Calculated properties

- Al1 P3 Si1 (Pnma), hole transport: r²SCAN + SOC (remark: The undoped crystal's own electrons and holes change the coefficient by 10 μV/K or more up to 10¹⁸ per cm³ at 600 K and up to 10¹⁹ at 900 K, and the second set's often at heavier doping and lower temperature too. Those values hang on the gap, and on giving electrons and holes the same relaxation time. r2SCAN usually makes a gap too narrow. HSE06 gives these bands a gap of 0.87 eV) peak τ-scaled power factor σS²/τ at 300 K 11 ×10¹⁰ W/(m K² s), peak τ-scaled power factor σS²/τ at 600 K 23 ×10¹⁰ W/(m K² s), peak τ-scaled power factor σS²/τ at 900 K 33 ×10¹⁰ W/(m K² s)